Simulation summary

- CaMg2Sb2 (P-3m1), at 6 GPa: PBEsol entropy at 298.15 K 163.60 J/(mol K)
- Sc2MgHfN (No. 123): r2SCAN energy above hull 55 meV/atom, cohesive energy 5.02 eV/atom, states at Fermi level 0.40 per eV per atom, unenhanced Sommerfeld coefficient 4.70 mJ/(mol K²), density 5.66 g/cm³, formation energy with spin-orbit coupling -0.840 eV/atom
- gamma-germanium nitride (Ge3N4): r2SCAN vibrational entropy (50 K) 2.1 J/(mol K), vibrational entropy (100 K) 14.7 J/(mol K), vibrational entropy (200 K) 53.2 J/(mol K), vibrational entropy (298 K) 93.1 J/(mol K), vibrational entropy (600 K) 189.7 J/(mol K), vibrational entropy (1000 K) 272.3 J/(mol K) [observed: Ge3N4 (phase not stated): standard entropy = 167 J/(mol K) (298 K)]
- HfCu6Zn6 (Immm): r2SCAN energy above hull 24 meV/atom, cohesive energy 3.09 eV/atom, states at Fermi level 0.43 per eV per atom, unenhanced Sommerfeld coefficient 13.1 mJ/(mol K²), density 9.12 g/cm³, formation energy with spin-orbit coupling -0.127 eV/atom